At the r2SCAN meta-GGA level, MgNb2O6 (Pbcn) shows a thermal expansion coefficient along the a axis at 300 K of 6.9 10⁻⁶/K, a b-axis CTE at 300 K of 6.2 10⁻⁶/K and a c-axis CTE at 300 K of 5.8 10⁻⁶/K.
According to r2SCAN meta-GGA, Mg3V2O8 (R-3m) has a thermal expansion coefficient along the a axis at 300 K of 12.4 10⁻⁶/K, a b-axis CTE at 300 K of 12.4 10⁻⁶/K and a c-axis CTE at 300 K of 1.7 10⁻⁶/K.
According to r2SCAN meta-GGA, Cr5B3 (I4/mcm) has a thermal expansion coefficient along the a axis at 300 K of 4.8 10⁻⁶/K, a b-axis CTE at 300 K of 4.8 10⁻⁶/K and a c-axis CTE at 300 K of 8.3 10⁻⁶/K. In experiments on Cr5B3 (I4/mcm), the linear thermal expansion coefficient is 13.7 10⁻⁶/K (300 to 1300 K).